Computed values

Within r2SCAN, Sc3GeTe2 [P-3m1] is found to have a unit cell volume of 144.8 Å³ and a number of formula units Z of 1.
Within r2SCAN+rVV10, SiTe2 [P21/c] is found to have a unit cell volume of 404.2 Å³ and a number of atoms in the cell of 12.
Within r2SCAN, GeO7Sc2Si [#8] is found to have a unit cell volume of 264.9 Å³ and a number of formula units Z of 2.
Within r2SCAN, BaHgPd [#187] is found to have a unit cell volume of 87.33 Å³ and a number of formula units Z of 1.
F6NiTa [#225] was studied in r2SCAN, where its unit cell volume (32 atoms) equals 514.1 Å³.
Within PET-OMATPES (a learned potential that was trained on r2SCAN), at its own relaxed structure and not DFT's, scheelite-type calcium molybdate is found to have a unit cell volume (24 atoms) of 311.5 Å³ and a volume per atom of 12.98 Å³.
CaCrO4 [Cmcm] was studied in r2SCAN, where its unit cell volume (24 atoms) equals 364.6 Å³ and its volume per atom equals 15.19 Å³.
Within r2SCAN, RbK3Br4 [Pm-3m] is found to have a unit cell volume of 300.9 Å³ and a number of atoms in the cell of 8.
Within SevenNet-l3i5 (machine-learned potential), InRu2Y3 [#123] is found to have a unit cell volume (Z = 1) of 135.4 Å³ and a volume per atom of 22.57 Å³.
pyrope garnet Al2Mg3O12Si3 was studied in BLYP, where its unit cell volume (160 atoms) equals 1579 Å³.
ordered AlP0.5Sb0.5 [#160] was studied in PBE, where its unit cell volume (hexagonal axes, 12 atoms) equals 303.2 Å³.
Within PBEsol+D3(BJ), CaBi2O6 [P-31m] is found to have a unit cell volume (Z = 1) of 132.2 Å³.
AsGa4In2P5 [#8] was studied in PBEsol, where its unit cell volume equals 532.2 Å³ and its number of atoms in the cell equals 24.
GeO6Si2 [#21] was studied in PBE, where its unit cell volume (Z = 2) equals 267.1 Å³.
Al2As2InP [#44] was studied in GFN1-xTB (tight binding), where its unit cell volume equals 274.2 Å³, its number of atoms in the cell equals 12 and its volume per atom equals 22.85 Å³.
HfNbTi2N2 [Pm] was studied in HSE06, where its unit cell volume (6 atoms) equals 79.06 Å³.
CaF6VZn [#149] was studied in PBEsol, where its unit cell volume equals 118.1 Å³, its number of atoms in the cell equals 9 and its volume per atom equals 13.12 Å³.
Within r2SCAN, Sn4AsI5 [C2/m] is found to have a unit cell volume of 761.0 Å³ and a number of atoms in the cell of 20.
Within PET-OMAD-S (machine-learned potential), AuGaSc2 [#225] is found to have a unit cell volume (16 atoms) of 298.5 Å³.
CoCuP4W2 [#164] was studied in HSE06, where its unit cell volume equals 109.2 Å³ and its number of atoms in the cell equals 8.
CGe5SiSn [#6] was studied in r2SCAN, where its unit cell volume equals 164.9 Å³ and its number of formula units Z equals 1.
Pb5S2Se3 [#139] was studied in r2SCAN+rVV10+SOC, where its unit cell volume equals 553.2 Å³ and its number of formula units Z equals 2.
Within LDA, NiSi4Ti3 [#6] is found to have a unit cell volume of 107.9 Å³ and a number of atoms in the cell of 8.
Within PBEsol, AuInTe4 [C2/m] is found to have a unit cell volume (12 atoms) of 330.2 Å³.
lithium iron phosphate [#82] was studied in PBEsol, where its unit cell volume (14 atoms) equals 167.0 Å³ and its volume per atom equals 11.93 Å³.
Within PBEsol, ordered CdSnS1.5Se0.5 [#166] is found to have a unit cell volume (hexagonal axes, 24 atoms) of 535.9 Å³.
ordered Hg0.8Zn0.2Se [#160] was studied in r2SCANh, where its unit cell volume (hexagonal axes) equals 837.0 Å³ and its number of atoms in the cell equals 30.
Within SevenNet-0 (machine-learned potential), Bi2CaNbO6 [#146] (remark: doubtful: it relaxed to a cell whose proportions differ from the given one's by over 8%) is found to have a unit cell volume (hexagonal axes) of 453.0 Å³ and a number of atoms in the cell of 30.
L12 ScPd3 [Pm-3m] was studied in PET-OMat-S (machine-learned potential), where its unit cell volume (Z = 1) equals 64.33 Å³.
ordered CaHg0.5Zn0.5S2 [#82] was studied in r2SCAN, where its unit cell volume equals 422.7 Å³ and its number of atoms in the cell equals 16.
Al2B3P5 [Imm2] was studied in PET-OMAD-S (machine-learned potential), where its unit cell volume (Z = 2) equals 291.5 Å³.
Within PBEsol, La8SSeTe4W2 [#12] is found to have a unit cell volume of 964.7 Å³ and a number of formula units Z of 2.